First-principles data

r²SCAN+U+rVV10 run on monoclinic Fe(NO3)2 (P21/c, No. 14) finished: total magnetization per formula unit = 0.00 μB
PBEsol run on tetragonal GdTeCl (P4/nmm, No. 129) (remark: other calculations of this phase find no net moment) finished: net magnetic moment = 7.00 μB/formula unit
HSE06 run on tetragonal Rb2AuGaF6 (I4/mmm, No. 139) finished: total spin moment per formula unit = 0.00 μB
TASK run on orthorhombic Ti2TaVO8 (Imm2, No. 44) (remark: another spin order may be lower) finished: total magnetic moment = 2.00 μB per formula unit
r²SCAN+rVV10 run on IrSeI (Pmmn) finished: total magnetic moment = 0.00 μB per formula unit
LDA run on cubic spinel NiRh2O4 (remark: not the ground state) finished: magnetic moment per formula unit = 0.00 μB
r²SCAN+U run on Sr2CoMnO6 (Fm-3m) finished: net magnetic moment = 7.08 μB/formula unit
r²SCAN+rVV10 run on trigonal TaIn8S (P-3m1, No. 164) finished: net magnetic moment = 0.00 μB per formula unit
r2SCAN run on orthorhombic Mg3CrN4 (Pnma, No. 62) finished: net magnetisation = 0.00 μB per formula unit
r²SCAN+U run on trigonal Tl3Ni2CoF9 (P-3m1, No. 164) finished: total spin moment per formula unit = 0.00 μB
r²SCAN+rVV10 run on hexagonal Eu2NiRhI (P-6m2, No. 187) (remark: the magnetic order is undecided) finished: magnetic moment per formula unit = 13.81 μB
HSE06 run on orthorhombic Rb2MgSiS4 (Fddd, No. 70) finished: total spin moment = 0.00 μB per formula unit
r²SCAN+U run on monoclinic Na2TlMnF8 (C2/m, No. 12) finished: magnetic moment = 4.00 μB/formula unit
PBEsol run on orthorhombic Co3Ni2Cu3Al8 (Pmm2, No. 25) (remark: another spin order may be lower) finished: total magnetization per formula unit = 0.74 μB
r2SCAN run on quaternary Heusler VFeCoAl (F-43m) finished: magnetic moment per formula unit = 0.00 μB
r2SCAN run on FeCuP (P4/nmm) finished: magnetic moment per formula unit = 0.00 μB
r2SCAN run on tetragonal Ba5Ag2Ga (I4/mcm, No. 140) finished: total spin moment = 0.39 μB per formula unit
RPBE run on FeGe2TaO6 (Fm-3m) (remark: another spin order may be lower) finished: total magnetization per formula unit = 1.0 μB
LDA run on trigonal Ta3Ti3C4 (P3m1, No. 156) finished: net moment per formula unit = 0.00 μB
r²SCAN+rVV10 run on Ru2OBr2Cl4 (Cm) finished: magnetic moment per formula unit = 0.00 μB
revPBE run on MgCu3O4 (Amm2) finished: net moment = 0.00 μB/formula unit
r²SCAN+rVV10 run on rhombohedral ThHf2Te6 (R-3, No. 148) finished: net magnetisation = 0.00 μB per formula unit
PBEsol run on Nd2InNO3 (I4mm) (remark: another spin order may be lower) finished: total magnetic moment = 6.00 μB per formula unit
r2SCAN run on Sr2YPSe6 (Cmc21) finished: total spin moment = 0.00 μB/formula unit
r2SCAN run on tetragonal Ni12Ga3Al (P4/mmm, No. 123) finished: magnetic moment = 3.78 μB per formula unit
r2SCAN run on tetragonal Zr4NbIn3 (I4/mcm, No. 140) finished: net magnetic moment = 0.00 μB/formula unit
RPBE run on cubic IrCoNiAl (F-43m, No. 216) (remark: another spin order may be lower) finished: total magnetic moment per formula unit = 2.29 μB
TM run on CdCo2O3 (P3m1) (remark: not the ground state) finished: net moment per formula unit = 5.93 μB
r2SCAN run on monoclinic GdBiSO2 (Cm, No. 8) (remark: another spin order may be lower) finished: magnetic moment = 7.0 μB/formula unit
HSEsol run on rhombohedral Li4AgI5 (R3m, No. 160) finished: total spin moment = 0.00 μB per formula unit
r²SCAN+rVV10 run on tetragonal LaMnPS (P4/nmm, No. 129) (remark: another spin order may be lower) finished: net magnetic moment = 1.90 μB per formula unit
r²SCAN+rVV10 run on tetragonal NaZn2InTe4 (I-42m, No. 121) finished: total magnetic moment = 0.00 μB per formula unit